{"formula": "AuPd₃Ca₂", "sg": "No. 166", "xc": "DFT-r2SCAN", "R(450 nm) [%]": 52, "R(550 nm) [%]": 57, "R(633 nm) [%]": 62, "R(650 nm) [%]": 62}
{"formula": "BiCu", "sg": "No. 166", "xc": "optB86b-vdW", "crystal density [g cm⁻³]": 9.99, "density of states at the Fermi energy [per eV per atom]": 0.32}
{"formula": "HgPbSe₂", "sg": "No. 166", "xc": "PET-OMAD-S (machine-learned potential)", "formation energy [eV/atom]": -0.3}
{"formula": "AuRhSr₂", "sg": "No. 11", "xc": "DFT-r2SCAN", "unscreened Drude plasma energy [eV]": 1.92, "minimum unscreened plasma energy over polarizations [eV]": 1.47, "lowest-energy plasmon [eV]": 5.79, "percentage of solar radiation absorbed by an opaque slab [%]": 49, "fraction of daylight transmitted by a 10-nm-thick film [%]": 31, "width of the hyperbolic region [eV]": 0.00}
{"formula": "Ra₂B₂O₅", "sg": "No. 2", "xc": "DFT-r2SCAN", "per-atom electron population of the occupied B(2p) states": 1.1, "mean energy of the filled boron 2p states measured from the valence band edge [eV]": -4.18, "per-atom electron population of the occupied O(2p) states": 5.1, "mean energy of the filled oxygen 2p states measured from the valence band edge [eV]": -2.34}
{"formula": "Zn₂Pd₃Mg₂", "sg": "No. 65", "xc": "DFT-r2SCAN", "Fermi-level DOS projected onto Pd 4d orbitals (per eV per Pd atom)": 0.13, "Fermi-level DOS projected onto Zn 3d orbitals (per eV per Zn atom)": 0.006}
{"formula": "NaCl(100) [Fm3̄m] on top of IrP₃(110) [Im3̄], coincidence cell 3", "xc": "r2SCAN+rVV10", "interfacial work of separation [J/m2]": 0.461, "shortest film–substrate distance [angstrom]": 2.44, "interface dipole barrier [eV]": -1.30}
{"formula": "Ir₂P(111) [Fm3̄m] on top of BaSe(100) [Fm3̄m]", "xc": "r2SCAN+rVV10", "remark": "this method failed a lab check: work of separation", "interfacial work of separation [J/m2]": 1.20}
{"formula": "Ga₂PtY₂", "sg": "No. 12", "xc": "DFT-r2SCAN", "formation energy [eV/atom]": -1.0}
{"formula": "MgGa5", "sg": "Cm", "xc": "DFT-r2SCAN", "C_abs/V of a small sphere in water (400–700 nm) [μm²/μm³]": 3.0, "C_abs/V of a small sphere in water (700–1350 nm) [μm²/μm³]": 0.90}
{"formula": "SnAl₂Ga₃La₃O₁₄", "sg": "No. 150", "xc": "DFT-r2SCAN", "me* in the ab plane [mₑ]": 0.48, "electron mass parallel to the c-axis [mₑ]": 0.46}
{"formula": "AlZn₂AcSi", "sg": "No. 44", "xc": "DFT-r2SCAN", "C_abs/V of a small sphere in water (400–700 nm) [μm²/μm³]": 11, "C_abs/V of a small sphere in water (700–1350 nm) [μm²/μm³]": 4.7}